Simulation summary

With r2SCAN+rVV10, we obtain for a random solid solution of Cd0.625Mg0.375GeAs2 in I-42d, no. 122 a formation energy from the elements of -0.2 eV atom⁻¹. Calculations on GeSiSe3 in P21/c with rev-vdW-DF2 yield a formation energy from the elements of -0.3 eV atom⁻¹. Calculations on Bi3 O7 Pb1 in C2221, no. 20 with DFT (r2SCAN) yield a formation energy from the elements of -1.1 eV atom⁻¹. With SOGGA11, we obtain for Ca4BiSb3O14 in C2/m a formation energy from the elements of -1.7 eV atom⁻¹.